Calculated properties

When CoPt2NiSi4 (Pm) is calculated with SevenNet-0 (machine-learned potential), the volume of the conventional unit cell is 109.8 Å³ and the number of atoms in the cell is 8.
We ran r²SCAN on intermetallic Nb$_{5}$Ru$_{6}$Sn (Immm) and found that its cell volume is 380.6 Å³, its number of formula units Z is 2 and its volume per atom is 15.86 Å³.
We ran r2SCAN+rVV10 on Ba3AsP (P21/c) and found that its unit-cell volume (Z = 4) is 742.4 Å³.
We ran r²SCAN on aluminum germanide (AlGe) (P2$_{1}$/c) and found that its unit cell volume is 168.0 Å³, its number of formula units Z is 4 and its volume per atom is 21.00 Å³.
When intermetallic CuAl$_{3}$ (R$\bar{3}$m) is calculated with PET-OMAD-S (machine-learned potential), the unit-cell volume (hexagonal axes, Z = 3) is 176.3 Å³.
When barium strontium tungsten oxide (Ba$_{2}$SrWO$_{6}$) (C2/m) is calculated with PET-OMat-S (machine-learned potential), the volume of the unit cell (20 atoms) is 330.0 Å³ and the volume per atom is 16.50 Å³.
We ran r²SCAN on TiHfPbMgO$_{6}$ (F$\bar{4}$3m) and found that its conventional cell volume is 503.8 Å³ and its number of formula units Z is 4.
We ran r²SCAN on Rb2Zn(N3)4 (Pca21) and found that its volume of the unit cell is 996.0 Å³, its number of atoms in the cell is 60 and its volume per atom is 16.60 Å³.